Q: What does DFT (r2SCAN) give for K₂SnF₆·H₂O in Fddd?
A: The mean electron effective mass is 0.74 m_e.

Q: What does r2SCAN+rVV10 with HSE06 band edges give for Sb on Ge's site in Ba2GeS4 in Pnma (in the growth that favours it most) (remark: The perfect crystal gains by a distortion that a defect or a carrier set off in another calculation, so it is probably unstable at 0 K, and these numbers are for the undistorted form)?
A: The formation energy with Fermi level in mid gap is 1.11 eV.

Task: estimate the r2SCAN+U result for ReCeBa₂O₆ in C2/m.
Answer: mean Bader basin volume (Ba) 23.1 Å³, mean Bader basin volume (Ce) 15.3 Å³, mean Bader basin volume (Re) 10.9 Å³ and mean Bader basin volume (O) 13.4 Å³

Q: What does r2SCAN+rVV10 give for BrF₅ (bromine(V) fluoride) in P-1?
A: The net magnetic moment is 0.00 μB/atom.

Q: What does DFT (r2SCAN) give for iron-chromium-boron metallic glass (50 at.% Fe, 35 at.% Cr and 15 at.% B) (remark: a learned potential made the glass)?
A: The density is 6.995 g/cm³, the mean coordination is 12.412, the mean bond length is 2.539 Å and the formation energy is 0.217 eV/atom.

Q: What does DFT (r2SCAN) give for Ru₂TiSr₆O₁₂ in C2/m?
A: The energy above hull is 0.0 meV/atom, the cohesive energy is 5.65 eV/atom and the density is 5.61 g/cm³.

Task: estimate the DFT (r2SCAN) result for CeRu2Al10 in Cmcm.
Answer: mean Bader charge (Ce) 1.28 e, mean Bader charge (Ru) -5.06 e and mean Bader charge (Al) 0.88 e

Q: What does PET-MAD-S 1.6 (machine-learned potential) give for ordered Sc₀.₅Al₀.₅N in P3m1 (ε_biax = +1% in the (11-20) plane)?
A: The volume is 12.5 Å³/atom.

Task: estimate the DFT (r2SCAN) result for Y5SeS4 in C2/m.
Answer: colour CIELAB (L*) 87, colour CIELAB (a*) -3, colour CIELAB (b*) 32 and colour CIELAB (C*) 32

Q: What does DFT (PBEsol) give for ZnPt₂CaSr in Imm2?
A: The lowest optical phonon at the zone centre (negative if imaginary) is 83.53 cm⁻¹.

Q: What does r2SCAN + spin-orbit coupling give for electron transport in GaCuSeS in Cc?
A: The Seebeck coefficient at 300 K (doping 1e+18 per cm³) is -239 μV/K, the Seebeck coefficient at 300 K (doping 1e+19 per cm³) is -86 μV/K and the Seebeck coefficient at 300 K (doping 1e+20 per cm³) is -25 μV/K.

Task: estimate the HSE03 result for RhRuZrMg in F-43m.
Answer: density of states within about 0.2 eV of the Fermi level 0.486 states/eV per atom and mean Fermi velocity 6.537 10⁵ m/s

Q: What does DFT (r2SCAN) give for VHfGe in I4/mmm?
A: The electrons per atom (filled shells, Ge 4p) is 3.2 and the band centre from the Fermi level (filled shells, Ge 4p) is -3.24 eV.

Task: estimate the hybrid DFT (HSE06) result for Pt migration by the interstitial mechanism in WSe2 in P63/mmc (bulk 2H, charge 0).
Answer: migration barrier (within the (0 0 1) plane) 1.14 eV

Task: estimate the DFT (r2SCAN) result for CaSnO₃ (calcium metastannate) in R-3.
Answer: vibrational free energy (50 K) 64 meV/atom, vibrational free energy (100 K) 63 meV/atom, vibrational free energy (200 K) 55 meV/atom, vibrational free energy (298 K) 39 meV/atom, vibrational free energy (600 K) -46 meV/atom and vibrational free energy (1000 K) -214 meV/atom

Q: What does DFT (r2SCAN) give for the (110) surface of Nb2C in Pbcn?
A: The surface energy is 3.01 J/m2.

Task: estimate the DFT (r2SCAN) result for a random solid solution of FePd₁₋ₓNiₓ (x = 0.75) in P4/mmm.
Answer: formation energy -0.09 eV/atom

Task: estimate the DFT (r2SCAN) result for V₃CS₃ in P2₁/m.
Answer: states at the Fermi level per eV per atom of its element (V 3d) 0.47, states at the Fermi level per eV per atom of its element (C 2p) 0.021 and states at the Fermi level per eV per atom of its element (S 3p) 0.071

Q: What does DFT (r2SCAN) give for Zn₈Pd₄Ba in I4/mmm?
A: The wavelength (dip in reflectance) is 420 nm and the reflectance (dip in reflectance) is 47 %.

Task: estimate the r2SCAN with HSE06 band edges result for a vacancy on the Po sublattice in LaHPo in P-6m2 (remark: further charges may be stable).
Answer: unpaired electrons (charge +2) 0.00, unpaired electrons (charge +1) 1 and unpaired electrons (charge 0) 0.00

Q: What does PBE0 give for S incorporated on the O sublattice neighboring Na incorporated on the Zn sublattice in wurtzite zinc monoxide (remark: a level of Na_Zn may be missing)?
A: The binding energy (positive if they attract) (Na_Zn(-1) + S_O(0) → Na_Zn–S_O(-1)) is -0.16 eV.

Task: estimate the DFT (r2SCAN) result for HfTi3 in Pmmn.
Answer: calculated band gap with spin-orbit coupling 0.00 eV

Task: estimate the DFT (r2SCAN) result for Sc6Se5 in C2/m.
Answer: states at the Fermi level 0.56 per eV per atom

Task: estimate the r2SCAN+rVV10 result for In₄Br₇ in C2/c.
Answer: electrons per atom (filled shells, In 5s) 1.6, band centre from the valence band top (filled shells, In 5s) -2.93 eV, electrons per atom (filled shells, In 5p) 1.0, electrons per atom (filled shells, Br 4p) 5.3 and band centre from the valence band top (filled shells, Br 4p) -2.23 eV